First-principles data

1. defect chalcopyrite HgIn2Te4 in I-4: revTPSS energy of formation -0.26 eV/atom
2. Zr3Cu3Zn8 in Immm, orthorhombic: DFT (r2SCAN) volume 15.2 Å³/atom
3. LiBeP in P4/nmm, tetragonal, [001] axis strained by +1.5%, remaining dimensions unchanged: PBEsol+D3(BJ) theoretical band gap 1.06 eV
4. K4Tl3Pd6Se12I in R3, rhombohedral: hybrid DFT (HSE06) volume 28.2 Å³/atom
5. Fe3(PO4)2·4H2O in P21/c: r2SCAN+U energy above hull 0.0 meV/atom, density 3.17 g/cm³; vs lab value: density = 3.19 g/cm³ (ludlamite)
6. Ta4CuP in P4/mcc, tetragonal: DFT (r2SCAN) states at the Fermi level per eV per atom of its element (Ta 5d) 0.81, states at the Fermi level per eV per atom of its element (Cu 3d) 0.19, states at the Fermi level per eV per atom of its element (P 3p) 0.086
7. VFePd4 in P4/mmm, tetragonal: DFT (r2SCAN) bulk modulus 173 GPa
8. RbCuIrCl6 in C2: r2SCAN+rVV10 quadrupole coupling size (Cu) 87.9 MHz, highest NQR line (Cu) 44.0 MHz
9. Mg4Ir2GeSi in P-6m2, hexagonal: DFT (r2SCAN) mean interband ε2 from 800 to 2500 nm 9.5
10. TiNbCu4 in Immm: DFT (r2SCAN) colour CIELAB (L*) 85, colour CIELAB (a*) -4, colour CIELAB (b*) 8, colour CIELAB (C*) 9
11. pharmacolite (CaHAsO4·2H2O): r2SCAN and r2SCAN+rVV10 highest polar longitudinal frequency 3604 cm-1
12. CuBO2 in I-42d, tetragonal, Ni_Cu: hybrid DFT (HSE06) transition level above valence band (+1/0) 0.96 eV, transition level below conduction band (+1/0) 1.94 eV